Simulation summary

DFT-PBEsol run on LiRb2As (Cmcm) (remark: doubtful) finished: hole conductivity effective mass (directional harmonic mean) = 2.642 mₑ
mBJ run on MgZnNa4Si2Se8 (Amm2), at 2 GPa (remark: doubtful) finished: hole conductivity effective mass (directional harmonic mean) = 1.199 mₑ
PBEsol+D3 run on AuK4I2Cl (P2/m) (remark: doubtful) finished: hole conductivity effective mass (directional harmonic mean) = 1.780 mₑ
rVV10 run on C10H8Cl2F2N2Pt (P-1), P = 1.5 GPa (remark: doubtful) finished: hole conductivity effective mass (directional harmonic mean) = 5.852 mₑ
LMBJ run on InCd2KS4 (I-42m) finished: hole conductivity effective mass (directional harmonic mean) = 1.189 mₑ
DFT (LDA) run on Bi2SrBa3O (Immm) finished: hole conductivity effective mass (directional harmonic mean) = 0.162 mₑ
PBEsol+D3(BJ) run on SnCl2F (I4/mmm) (remark: doubtful) finished: hole conductivity effective mass (directional harmonic mean) = 0.480 mₑ
TASK run on BaTiN2 (P4/nmm) finished: hole conductivity effective mass (directional harmonic mean) = 0.847 mₑ
DFT-HSE06 run on HgPb2SSe2 (P3m1) (remark: doubtful) finished: hole conductivity effective mass (directional harmonic mean) = 0.611 mₑ
DFT (LDA) run on carbonyl sulphide (COS) (R3m), biaxially strained by +2% in the (10-10) plane, cell otherwise fixed (remark: doubtful) finished: hole conductivity effective mass (directional harmonic mean) = 3.063 mₑ
DFT-PBEsol run on magnesium tetraboride (MgB4) (Pnma), biaxially strained by +2.4% in the (100) plane, cell otherwise fixed finished: hole conductivity effective mass (directional harmonic mean) = 0.319 mₑ, energy difference ΔE with respect to the unstrained lattice = 13.01 meV atom⁻¹, average in-plane stress (σxx + σyy)/2 (tensile > 0) = 9.545 GPa
rVV10 run on Mg2Ga2S2Se3 (P-3m1) (remark: doubtful: the gap is so narrow that the bands may be inverted) finished: hole conductivity effective mass (directional harmonic mean) = 0.413 mₑ
DFT-PBEsol run on Pd2NaCs3H4 (Amm2) (remark: doubtful) finished: hole conductivity effective mass (directional harmonic mean) = 1.566 mₑ
OFR2 run on Li2RbCsSe2 (P4mm) finished: hole conductivity effective mass (directional harmonic mean) = 0.955 mₑ
DFT (LDA) run on C6FI2N3O6 (C2) finished: hole conductivity effective mass (directional harmonic mean) = 3.281 mₑ
GLLB-SC run on PbH3Br (Cmc2_1) finished: hole conductivity effective mass (directional harmonic mean) = 1.438 mₑ
EV93 run on Zn6S2Te3Se (Cm) finished: hole conductivity effective mass (directional harmonic mean) = 0.300 mₑ
r2SCAN+D3(BJ) run on C28H12F4N4O2S2 (P-1) (remark: doubtful: two programs disagree under rVV10) finished: hole conductivity effective mass (directional harmonic mean) = 1.604 mₑ
DFT-r2SCAN run on ScLu2Li3Te6 (P-31m) finished: hole conductivity effective mass (directional harmonic mean) = 0.307 mₑ, frequency of the highest optical mode at Γ in the computed cell = 279.9 cm⁻¹, formation energy referenced to the P-3m1 phases of LiLuTe2 and LiScTe2 = 2.653 meV atom⁻¹
DFT-r2SCAN run on CdScSbS (R3m) (remark: doubtful) finished: hole conductivity effective mass (directional harmonic mean) = 1.228 mₑ
DFT-r2SCAN run on Hg2Cd2MgSe5 (I-4m2) finished: hole conductivity effective mass (directional harmonic mean) = 0.192 mₑ
DFT-PBEsol run on AlInCu2S2TeSe (P1) finished: hole conductivity effective mass (directional harmonic mean) = 0.310 mₑ
rev-vdW-DF2 run on AlGa4AsP4 (R3m) finished: hole conductivity effective mass (directional harmonic mean) = 0.206 mₑ
DFT-HSE06 run on Al2CuAgS2Te2 (C2) (remark: doubtful) finished: hole conductivity effective mass (directional harmonic mean) = 0.736 mₑ
DFT-r2SCAN run on SnAg2TeO6 (R3) (remark: doubtful) finished: hole conductivity effective mass (directional harmonic mean) = 2.102 mₑ
MS-PBEl run on SnCaCu2Se3S (Cm) (remark: doubtful) finished: hole conductivity effective mass (directional harmonic mean) = 0.758 mₑ
DFT-r2SCAN run on SnGaCuTe4 (I-4) finished: hole conductivity effective mass (directional harmonic mean) = 0.259 mₑ
DFT-PBEsol run on VAgBeO4 (I-4) (remark: doubtful) finished: hole conductivity effective mass (directional harmonic mean) = 2.330 mₑ
GLLB-SC run on MgTiRhIn (F-43m) (remark: doubtful) finished: hole conductivity effective mass (directional harmonic mean) = 0.934 mₑ
DFT (LDA) run on Ba4TeSeH4 (Cmmm) (remark: doubtful) finished: hole conductivity effective mass (directional harmonic mean) = 0.972 mₑ
rVV10 run on XeC2O4F2 (C2/m) (remark: doubtful) finished: hole conductivity effective mass (directional harmonic mean) = 4.950 mₑ
rVV10 run on PtNiO4 (P-3m1), superlattice, 1/1 stacking finished: hole conductivity effective mass (directional harmonic mean) = 2.243 mₑ, Hill shear modulus = 44.52 GPa, Hill-averaged Young's modulus = 112.3 GPa, elastic stiffness coefficient c11 = 296.5 GPa, elastic stiffness coefficient c12 = 88.98 GPa, elastic stiffness coefficient c13 = 31.52 GPa